gallium(III) sulfide (Imm2), F_S center, Wyckoff 2a (0, 0, 0.24), at the chemical potential limit that most favors the defect | r²SCAN with HSE06 band edges | formation energy at the VBM for charge state +1 -0.43 eV | formation energy at the VBM for charge state 0 1.15 eV | formation energy at the VBM for charge state -1 2.73 eV | formation energy at the VBM for charge state -2 5.35 eV | formation energy at the VBM for charge state -3 7.75 eV